DFT results

Task: estimate the DFT (r2SCAN) result for a (10-11)-oriented rhombohedral Ba2Pt2Al surface (R-3m) (thickness t = 15.0 Å).
Answer: calculated band-gap energy 0.0 eV

Q: What does rMGGAC give for tetragonal Ga2Al2B3As7 (I-4m2)?
A: The calculated band-gap energy is 1.4 eV.

Task: estimate the hybrid DFT (HSE06) result for Ba2AuAs (Fm-3m).
Answer: calculated band-gap energy 0.9 eV

Task: estimate the GW (G₀W₀@r2SCAN) result for orthorhombic Bi4O4Se3 (Amm2).
Answer: calculated band-gap energy 1.4 eV

Task: estimate the HSE12s result for tetragonal Fe7Ni (I4/mmm).
Answer: calculated band-gap energy 0.0 eV